Simulation summary

VO2 (Pnma) | r²SCAN+U | one-dimensional r.m.s. amplitude of vibration of vanadium atoms at 298 K: 0.076 Å | one-dimensional r.m.s. amplitude of vibration of oxygen atoms at 298 K: 0.104 Å
tetragonal ZrTa2N (P4/nmm, #129) | DFT-r2SCAN | one-dimensional r.m.s. amplitude of vibration of zirconium atoms at 298 K: 0.060 Å | one-dimensional r.m.s. amplitude of vibration of tantalum atoms at 298 K: 0.061 Å | one-dimensional r.m.s. amplitude of vibration of nitrogen atoms at 298 K: 0.066 Å
rhombohedral PtTe (R-3m, #166) | r²SCAN+rVV10 | one-dimensional r.m.s. amplitude of vibration of platinum atoms at 298 K: 0.096 Å | one-dimensional r.m.s. amplitude of vibration of tellurium atoms at 298 K: 0.100 Å
monoclinic V2(SO4)3 (C2/c, #15) | r²SCAN+U | one-dimensional r.m.s. amplitude of vibration of vanadium atoms at 298 K: 0.072 Å | one-dimensional r.m.s. amplitude of vibration of sulfur atoms at 298 K: 0.075 Å | one-dimensional r.m.s. amplitude of vibration of oxygen atoms at 298 K: 0.108 Å
cubic CuAl5Se8 (F-43m, #216) | DFT-r2SCAN | one-dimensional r.m.s. amplitude of vibration of copper atoms at 298 K: 0.110 Å | one-dimensional r.m.s. amplitude of vibration of aluminum atoms at 298 K: 0.095 Å | one-dimensional r.m.s. amplitude of vibration of selenium atoms at 298 K: 0.084 Å
trigonal CsSb(PO4)2 (P-3, #147) | DFT-r2SCAN | one-dimensional r.m.s. amplitude of vibration of cesium atoms at 298 K: 0.145 Å | one-dimensional r.m.s. amplitude of vibration of antimony atoms at 298 K: 0.077 Å | one-dimensional r.m.s. amplitude of vibration of phosphorus atoms at 298 K: 0.081 Å | one-dimensional r.m.s. amplitude of vibration of oxygen atoms at 298 K: 0.106 Å
orthorhombic Sr2Si (Pnma, #62) | DFT-r2SCAN | one-dimensional r.m.s. amplitude of vibration of strontium atoms at 298 K: 0.126 Å | one-dimensional r.m.s. amplitude of vibration of silicon atoms at 298 K: 0.117 Å
monoclinic BaB2S4 (P2_1/c, #14) | DFT-r2SCAN | one-dimensional r.m.s. amplitude of vibration of barium atoms at 298 K: 0.116 Å | one-dimensional r.m.s. amplitude of vibration of boron atoms at 298 K: 0.092 Å | one-dimensional r.m.s. amplitude of vibration of sulfur atoms at 298 K: 0.098 Å
rhombohedral ZnSiF6 (R-3, #148) | DFT-r2SCAN | one-dimensional r.m.s. amplitude of vibration of zinc atoms at 298 K: 0.087 Å | one-dimensional r.m.s. amplitude of vibration of silicon atoms at 298 K: 0.077 Å | one-dimensional r.m.s. amplitude of vibration of fluorine atoms at 298 K: 0.105 Å
trigonal Zr(HPO3)2 (P-3, #147) | r²SCAN+rVV10 | one-dimensional r.m.s. amplitude of vibration of zirconium atoms at 298 K: 0.099 Å | one-dimensional r.m.s. amplitude of vibration of hydrogen atoms at 298 K: 0.179 Å | one-dimensional r.m.s. amplitude of vibration of phosphorus atoms at 298 K: 0.094 Å | one-dimensional r.m.s. amplitude of vibration of oxygen atoms at 298 K: 0.143 Å
orthorhombic Ba2Ta2TeO10 (Pbca, #61) | DFT-r2SCAN | one-dimensional r.m.s. amplitude of vibration of barium atoms at 298 K: 0.094 Å | one-dimensional r.m.s. amplitude of vibration of tantalum atoms at 298 K: 0.065 Å | one-dimensional r.m.s. amplitude of vibration of tellurium atoms at 298 K: 0.063 Å | one-dimensional r.m.s. amplitude of vibration of oxygen atoms at 298 K: 0.090 Å
tetragonal KGdTe4 (P4/nbm, #125) | r²SCAN+rVV10 | one-dimensional r.m.s. amplitude of vibration of potassium atoms at 298 K: 0.155 Å | one-dimensional r.m.s. amplitude of vibration of gadolinium atoms at 298 K: 0.110 Å | one-dimensional r.m.s. amplitude of vibration of tellurium atoms at 298 K: 0.119 Å